{"compound": "CrPSe2S2", "space_group": "C2/m", "system": "at 600 K", "method": "r²SCAN+rVV10", "frequency at which the normalised accumulated lattice thermal conductivity for 100 nm crystallites reaches 50% [cm^-1]": 48, "frequency at which the normalised accumulated lattice thermal conductivity for 100 nm crystallites reaches 90% [cm^-1]": 112}